{"formula": "zirconium gallium carbide Zr2GaC", "sg": "R-3m", "xc": "WC", "unit cell volume (hexagonal axes, 12 atoms) [Å³]": 197.6, "volume per atom [Å³]": 16.47}
{"formula": "Sr2Al7Si", "sg": "P-4m2", "xc": "r²SCAN", "cell volume V [Å³]": 220.1, "number of atoms in the cell": 10}
{"formula": "aluminium", "sg": "I4/mmm", "xc": "LDA", "unit cell volume [Å³]": 70.87, "number of atoms in the cell": 4}
{"formula": "mercury vanadium oxide HgVO3", "sg": "Pnma", "xc": "r2SCAN+U", "volume of the unit cell [Å³]": 221.6, "number of atoms in the cell": 20, "volume per atom [Å³]": 11.08}